DFT results

Compound  Space group  Theory  Result
RbPO3 (rubidium metaphosphate)  P21/c  DFT-r2SCAN  hole effective mass at 22° from [101] 8.5 m_e; b-axis hole effective mass 9.5 m_e
BaSrTiS4  P21/m  r2SCAN+rVV10  b-axis hole effective mass 0.54 m_e; hole mass 18° off the c-axis 4.9 m_e; hole effective mass mh* at 18° from the (100) normal 10 m_e
Ba3Ir2O9  R-3c  DFT-r2SCAN  in-plane (ab) hole effective mass 16 m_e; hole effective mass along the c axis 1.8 m_e
P4N3Cl11  R3  r2SCAN+rVV10  in-plane (ab) hole effective mass 24 m_e; hole effective mass along the c axis 12 m_e